optB88-vdW run on PbSiP2 (space group P3m1, #156) finished: conventional cell volume = 108.8 Å³, number of formula units Z = 1
SevenNet-0 (machine-learned potential) run on TiOHCl (space group Pmm2, #25) finished: volume of the unit cell (Z = 1) = 52.84 Å³
vdW-DF-C09 run on HfTiC (space group R3m, #160) finished: unit cell volume (hexagonal axes) = 129.7 Å³, number of atoms in the cell = 9
HISS+SOC run on ScNbGe (space group P4/nmm, #129) finished: volume of the conventional unit cell (Z = 2) = 112.8 Å³
DFT (PBE) run on hexagonal diamond (carbon) finished: volume of the conventional unit cell = 22.82 Å³, number of atoms in the cell = 4
MACE-MPA-0 (machine-learned potential) run on NaSr2InI2Br4 (space group P1) finished: volume of the conventional unit cell = 408.0 Å³, number of atoms in the cell = 10, volume per atom = 40.80 Å³
TM run on In5BP6 (space group C2/m, #12) finished: conventional cell volume = 458.0 Å³, number of atoms in the cell = 24
PET-MAD-S 1.6 (machine-learned potential) run on PtPdTe4 (space group P2/m, #10) finished: volume of the conventional unit cell (Z = 1) = 155.0 Å³